| compound | space group | theory | remark | result |
|---|---|---|---|---|
| YRe2FeO8 | P2/c | PBE+U | another spin order may be lower | total magnetic moment 2.98 μB per formula unit |
| NaMn6(P3O10)(P2O7)2 | P2_1/m | r2SCAN+U | - | net moment 0.00 μB per formula unit |
| KBeMnF6 | P2_1/m | r²SCAN | - | net magnetic moment 0.00 μB per formula unit |
| half-Heusler LiMgAs | - | r²SCAN | - | magnetic moment 0.00 μB per formula unit |
| slaked lime | Fdd2 | r2SCAN+rVV10 | - | magnetic moment 0.00 μB/formula unit |
| YbCo2Ge2 | I4/mmm | r²SCAN | - | net magnetic moment 0.00 μB per formula unit |
| CsBaHf6N9 | P1 | r²SCAN | - | total spin moment per formula unit 0.00 μB |
| Pb2MnO4 | P-421c | PBE0 | in its own antiferromagnetic order | net magnetic moment 0.00 μB per formula unit |
| Sb4Se3S3 | P2_1/m | r2SCAN+rVV10 | - | magnetic moment per formula unit 0.00 μB |
| BaMgZnBi2 | P3m1 | r²SCAN | - | magnetic moment 0.00 μB/formula unit |
| Pd2GaSi | P21/m | r²SCAN | - | net moment 0.00 μB per formula unit |
| Sr2CdWO6 | R-3 | r2SCAN+rVV10 | - | net moment 0.00 μB/formula unit |